Simulation summary

optPBE-vdW run on cubic AlNiWTi [F-43m] finished: Debye characteristic temperature from elastic data = 295.7 K
r²SCAN+rVV10 with HSE06 band edges run on film of monoclinic Ba2TiO4(10-1) on anosovite-type Ta3N5(001) finished: barrier height for holes going from Ba2TiO4 to Ta3N5 = -1.70 eV, barrier height for electrons going from Ta3N5 to Ba2TiO4 = 1.83 eV
PBEsol run on rhombohedral Mg2Pb3S3Se2 [R3m] finished: lowest zone-center optical phonon frequency (negative if imaginary) = 36.26 cm⁻¹
r2SCAN run on hexagonal ordered ScTe0.5S0.5 [P63/mmc] finished: CIE 1976 lightness = 72, CIE a* = -1, CIELAB b* (+ yellow, − blue) = 17, colour coordinate C* (CIELAB) = 17
r2SCAN run on hexagonal In3Ga2NiLu3 [P-62m] finished: density of states within about 0.2 eV of the Fermi energy = 0.249 states/eV per atom
HSE06 run on monoclinic CrAgP2Se6 [C2] finished: electronic part of the relative permittivity (εel) = 8.05, refractive index = 2.84, n_max − n_min = 0.794, sub-bandgap reflectance = 0.229, electronic polarizability volume = 39.0 Å³ per formula unit
r2SCAN run on rhombohedral ZnO [R3m] finished: total (electronic + ionic) dielectric constant = 9.2; vs experiment: ZnO (P63mc): static permittivity = 9 (300 K, bulk material)
PBEsol+D3(BJ) run on Cu2CdSnTe4 [I-42m], Zn substituting for Cd, 1 in 4 (remark: doubtful: it includes the strain energy of another functional's geometry) finished: ΔE_sub = 0.11 eV
HSE06 + spin-orbit coupling run on monoclinic AlGaO3 [C2/m], n-type carriers finished: S at carrier concentration 1e+18 cm⁻³ and T = 600 K = -448 μV/K, S at carrier concentration 1e+19 cm⁻³ and T = 600 K = -255 μV/K, S at carrier concentration 1e+20 cm⁻³ and T = 600 K = -94 μV/K
r2SCAN run on Ba3CaZn2 [P4/mmm] finished: Bader partial charge averaged over Ba sites = 0.93 e, Bader partial charge averaged over Ca sites = -0.35 e, Bader partial charge averaged over Zn sites = -1.22 e
r2SCAN run on RhF3 [Pnma] finished: calculated min. direct gap = 1.32 eV
r2SCAN run on rhombohedral NbHf3C4 [R-3m] finished: mean imaginary dielectric constant ε₂ due to interband transitions at wavelengths of 800 to 2500 nm = 19
r²SCAN+rVV10 run on P63/mmc C(0001) on I4/mcm Hf2Ge(101) finished: work of interfacial separation = 0.75 J/m^2, shortest film–substrate distance = 2.46 angstrom, junction contact potential = 0.69 eV
r²SCAN shifted to the HSE06 gap run on Cu6WSiS8 [P63mc] finished: calculated onset–gap separation (E_onset − E_gap) = 0.06 eV, direct absorption onset at α = 10 μm⁻¹ = 2.69 eV, absorption coefficient at 589 nm from direct transitions = 0.00 per μm, theoretical maximum power conversion efficiency of a 0.5 μm thick solar cell from direct absorption = 16.1 %
r2SCAN run on cubic Fe8La21C12Sb7 [Fm-3m] finished: B0 = 64 GPa
HSE06 run on Ti2VMoSi4 [Pmm2] finished: calculated Eg = 0.00 eV
r²SCAN and r²SCAN+rVV10 run on orthorhombic Ba2GeS4 [Pnma] finished: electronic part of the relative permittivity (εel) = 4.93, ε0 − ε∞ = 10.4, refractive index = 2.22, n_max − n_min = 0.108, sub-bandgap reflectance = 0.144, electronic polarizability volume = 25.5 Å³ per formula unit
HSE06 run on AuSn2SeS3 [R-3m] finished: calculated Eg = 0.49 eV
r2SCAN run on orthorhombic MnTiHf [Imma] finished: bare Drude plasma energy = 2.42 eV, lowest bare plasma energy over all polarisations = 2.13 eV, lowest bulk plasmon energy = 8.10 eV, solar absorptance αs (opaque) = 42 %, light transmittance τv of a 10 nm layer = 19 %, spectral width of the hyperbolic regime = 0.00 eV
r2SCAN run on LaYCu2Sn2 [P3m1] finished: enthalpy of formation = -0.67 eV/atom
PBEsol run on tetragonal Bi5Sr8As [I-4] finished: V/N = 34.9 Å3/atom
HSE06 run on tetragonal TaAsO5 [P4/nmm] finished: calculated minimum direct energy gap = 6.080 eV
HSE06 run on orthorhombic HfCoCuS4 [Imma] finished: calculated min. direct gap = 1.13 eV, bandgap calculated with spin–orbit coupling (SOC) = 1.10 eV, calculated smallest same-k valence-to-conduction gap with SOC = 1.12 eV
r²SCAN+rVV10 run on triclinic C16H16O6 [P-1] finished: me* = 5.00 m₀